Simulation summary

With r²SCAN, from the Fermi surface, we obtain for monoclinic SnNiSr in P2_1/c, no. 14 a mean plasma frequency of 2.16 eV.